Calculations on an interstitial H atom in cuspidine (Ca4F2O7Si2) with DFT-HSE06 yield a (+1/−1) level relative to the valence band maximum of 4.25 eV and a (+1/−1) level's depth below the conduction band minimum of 2.20 eV.
Calculations on a Si substitutional on B in trigonal BBrO3Pb2 (P321) with r²SCAN with HSE06 band edges yield a (+1/−1) level relative to the valence band maximum of 3.23 eV and a (+1/−1) level's depth below the conduction band minimum of 1.06 eV.
With DD-RSH-CAM, we obtain for a Nb substitutional on Zr in lakargiite (calcium zirconium trioxide) a (+1/0) level relative to the valence band maximum of 5.00 eV, a (+1/0) level's depth below the conduction band minimum of 2.02 eV, a (0/−1) level relative to the valence band maximum of 5.56 eV, a (0/−1) level's depth below the conduction band minimum of 1.46 eV, a (−1/−2) level relative to the valence band maximum of 6.29 eV and a (−1/−2) level's depth below the conduction band minimum of 0.73 eV.
Calculations on an Y interstitial in monoclinic Y4Al2O9 (P21/c) with DD-RSH-CAM (remark: further charges may be stable) yield a (0/−1) level relative to the valence band maximum of 6.77 eV, a (0/−1) level's depth below the conduction band minimum of 0.98 eV, a (−1/−3) level relative to the valence band maximum of 7.32 eV and a (−1/−3) level's depth below the conduction band minimum of 0.43 eV.
Calculations on Si vacancy in 8H-SiC (P63mc) (site 2b at 1/3 2/3 0.12) with r²SCAN with HSE06 band edges yield a (+2/+1) level relative to the valence band maximum of 1.47 eV, a (+2/+1) level's depth below the conduction band minimum of 1.18 eV, a (+1/−1) level relative to the valence band maximum of 1.91 eV, a (+1/−1) level's depth below the conduction band minimum of 0.75 eV, a (−1/−2) level relative to the valence band maximum of 2.59 eV and a (−1/−2) level's depth below the conduction band minimum of 0.07 eV.
Calculations on a N substitutional on O in rhombohedral Ag3F6Na3O6W2 (R-3) with r²SCAN with HSE06 band edges yield a (0/−1) level relative to the valence band maximum of 1.50 eV and a (0/−1) level's depth below the conduction band minimum of 2.52 eV.
With DFT-HSE06, we obtain for a Gd substitutional on Ca in tetragonal BiCa2NSr (P4/mmm) (remark: 4f levels left out) a (+1/0) level relative to the valence band maximum of 0.83 eV and a (+1/0) level's depth below the conduction band minimum of 0.00 eV.
Calculations on I on Te's site in SrCa2Te3 (Immm) (site 4j at 0.5 0 0.17) with DFT-HSE06 (remark: further charges may be stable) yield a (+1/0) level relative to the valence band maximum of 2.29 eV and a (+1/0) level's depth below the conduction band minimum of 0.04 eV.
With DFT-HSE06, we obtain for a vacancy on the Er sublattice in monoclinic ErFMoO4 (P21/c) (remark: 4f levels left out) a (+2/+1) level relative to the valence band maximum of 0.59 eV, a (+2/+1) level's depth below the conduction band minimum of 4.65 eV, a (+1/−1) level relative to the valence band maximum of 1.87 eV, a (+1/−1) level's depth below the conduction band minimum of 3.37 eV, a (−1/−3) level relative to the valence band maximum of 2.10 eV and a (−1/−3) level's depth below the conduction band minimum of 3.14 eV.
With r²SCAN with HSE06 band edges, we obtain for Cr on W's site in Y6WO12 (R-3) (remark: further charges may be stable) a (+3/+2) level relative to the valence band maximum of 0.58 eV, a (+3/+2) level's depth below the conduction band minimum of 3.96 eV, a (+2/0) level relative to the valence band maximum of 1.17 eV, a (+2/0) level's depth below the conduction band minimum of 3.36 eV, a (0/−1) level relative to the valence band maximum of 1.64 eV and a (0/−1) level's depth below the conduction band minimum of 2.90 eV.
Calculations on an O interstitial paired with a Si substitutional on La in A-type lanthanum sesquioxide with PBE0 (remark: the host may rearrange around Si_La–O_i(-3)) yield a (−1/−3) level relative to the valence band maximum of 5.29 eV.
With r²SCAN with HSE06 band edges, we obtain for a Cl substitutional on O in orthorhombic Mg2GeO4 (magnesium orthogermanate) (Pnma) (8d site (0.16, 0.52, 0.27)) a (+1/−1) level relative to the valence band maximum of 4.51 eV.
Calculations on Ba vacancy in BaDy2PdO5 (P4/mbm) with r²SCAN with HSE06 band edges (remark: further charges may be stable; 4f levels left out) yield a (−1/−2) level relative to the valence band maximum of 0.85 eV and a (−1/−2) level's depth below the conduction band minimum of 3.04 eV.
With DFT-HSE06, we obtain for a La substitutional on Sr in Ruddlesden–Popper O7Sr3Ti2 (4e (0, 0, 0.18)) a (+1/0) level relative to the valence band maximum of 3.46 eV and a (+1/0) level's depth below the conduction band minimum of 0.00 eV.
With r²SCAN with HSE06 band edges, we obtain for an interstitial H atom in triclinic Ga7InO12 (P-1) a (+1/0) level relative to the valence band maximum of 3.90 eV and a (+1/0) level's depth below the conduction band minimum of 0.03 eV.
With DFT-HSE06, we obtain for Fe on Ga's site next to S on O's site in beta-Ga2O3 (C2/m) a (+2/0) level relative to the valence band maximum of 1.58 eV, a (+2/0) level's depth below the conduction band minimum of 2.60 eV, a (0/−1) level relative to the valence band maximum of 3.61 eV and a (0/−1) level's depth below the conduction band minimum of 0.57 eV.